Si2CN4(100) (Aea2) grown on NbRuSb(110) (F-43m) / r2SCAN+rVV10 / work of separation per unit area: 1.51 J/m2 / shortest film–substrate distance: 2.11 angstrom / interfacial dipole: 0.75 eV
Zn2SiO4(21-31) (R-3) grown on Sb2Te2Se(0001) (R-3m) / r2SCAN+rVV10 / work of separation per unit area: 0.446 J/m2 / shortest film–substrate distance: 2.64 angstrom / interfacial dipole: 1.12 eV
Sn(110) (I41/amd) grown on Ti6O(10-11) (P-31c) / r2SCAN+rVV10 / work of separation per unit area: 3.20 J/m2 / shortest film–substrate distance: 2.73 angstrom / work function of Sn minus that of Ti6O: 0.975 eV
BaGeF6(11-20) (R-3m) grown on GeTe(111) (Fm-3m) / r2SCAN+rVV10 / work of separation per unit area: 0.23 J/m2 / shortest film–substrate distance: 2.76 angstrom / interfacial dipole: -0.02 eV
Im-3m Nb(100) on R-3m BaTiF6(10-10) / r2SCAN+rVV10 (remark: this method failed a lab check: work of separation) / work of separation per unit area: 0.84 J/m2
F-43m AlSb(110) on P42/mnm NiF2(110) / r2SCAN+rVV10 / work of separation per unit area: 0.601 J/m2 / shortest film–substrate distance: 1.83 angstrom / interfacial dipole: -0.507 eV
CdGeAs2(100) (I-42d) grown on Ga2O3(100) (C2/m) / r2SCAN+rVV10 / work of separation per unit area: 0.562 J/m2 / shortest film–substrate distance: 1.93 angstrom / interfacial dipole: 0.282 eV
Bi(01-12) (R-3m) grown on Pd(111) (Fm-3m) / r2SCAN+rVV10 / work of separation per unit area: 2.48 J/m2 / shortest film–substrate distance: 2.64 angstrom / work function of Bi minus that of Pd: -1.22 eV
N-terminated Ta2N(0001) covered by NiAl(110) / r2SCAN+rVV10 / interface separation energy: 2.24 J/m2 / adhesion work (no more than twice the surface energy of the metal): 2.24 J/m2 / θc: 83.1 degrees / metal–substrate distance: 1.38 angstrom
K2S(110) (Fm-3m) grown on ScNiBi(110) (F-43m) / r2SCAN+rVV10 / work of separation per unit area: 0.884 J/m2 / shortest film–substrate distance: 2.33 angstrom / interfacial dipole: -2.59 eV
BaMg2P2(0001) (P-3m1) grown on AgScSe2(10-10) (P-3m1) / r2SCAN+rVV10 / work of separation per unit area: 0.858 J/m2 / shortest film–substrate distance: 2.45 angstrom
Si2CN4(100) (Aea2) grown on SiC(110) (F-43m) / r2SCAN+rVV10 / work of separation per unit area: 2.34 J/m2 / shortest film–substrate distance: 1.73 angstrom / interfacial dipole: 0.37 eV
NaCl(001) covered by Co(0001) / r2SCAN+rVV10 (remark: this method failed a lab check: a work of adhesion's change between two substrates) / interface separation energy: 0.430 J/m2 / adhesion work (no more than twice the surface energy of the metal): 0.432 J/m2 / θc: 146 degrees
AlGaN2(100) (Pmc21) [wurtzite (11-20)] grown on ZnGa2S4(100) (I-4) / r2SCAN+rVV10 / work of separation per unit area: 0.495 J/m2 / shortest film–substrate distance: 2.40 angstrom / interfacial dipole: 0.529 eV
Pm-3m NiAl(110) on Cmcm CaPtO3(010) / r2SCAN+rVV10 (remark: this method failed a lab check: work of separation) / work of separation per unit area: 1.70 J/m2
P4/nmm BiOF(001) on P42/mnm MgF2(100) / r2SCAN+rVV10 / work of separation per unit area: 0.54 J/m2 / shortest film–substrate distance: 1.99 angstrom / interfacial dipole: -1.67 eV